{"compound": "Mn2FeAg3", "space_group": "P4/nmm", "method": "DFT (r2SCAN)", "cell volume [Å³]": 185.5, "number of formula units Z": 2}
{"compound": "TiScMgLuO₆", "space_group": "R3̄, #148", "method": "DFT (r2SCAN)", "cell volume (hexagonal axes, 60 atoms) [Å³]": 678.0}
{"compound": "VSi₅C₆", "space_group": "P3m1, #156", "method": "DFT (PBEsol)", "cell volume (12 atoms) [Å³]": 126.1}
{"compound": "CoIr", "space_group": "P6₃/mmc, #194", "method": "DFT (PBE)", "remark": "not the ground state", "cell volume (Z = 2) [Å³]": 51.70, "volume per atom [Å³]": 12.93}